DFT results

compound  symmetry  system  theory  longest distance from B to its first shell of neighbours [Å]  strain normal to the (001) plane [%]
CrB4  Immm, #71  -0.8% biaxial strain in the (001) plane  r²SCAN  1.838  0.127